First-principles data

| crystal | space group | method | result |
|---|---|---|---|
| RbBr3 | P21 | r²SCAN | density 3.60 g/cm³; energy above competing phases 14 meV/atom; cohesive energy 2.24 eV/atom |
| ordered InP₀.₅As₀.₅ | R-3m | PBEsol | elastic constant C13 62.62 GPa; elastic constant C33 106.3 GPa; elastic constant C44 46.21 GPa; Poisson's ratio (Hill average) 0.316; longitudinal speed of sound in a polycrystal 4.315 km/s; transverse speed of sound in a polycrystal 2.236 km/s |
| PrZn₂ | Imma | PBEsol, quasi-harmonic to first order | mean linear thermal expansion at 300 K by PBEsol 18.1 10⁻⁶/K; mean Grüneisen parameter at 300 K by PBEsol 1.66; thermal pressure coefficient at 300 K by PBEsol 3.28 MPa/K |
| half-Heusler ZrRhBi | - | mBJ | theoretical excess of the least direct gap over the band gap in mBJ 0.55 eV |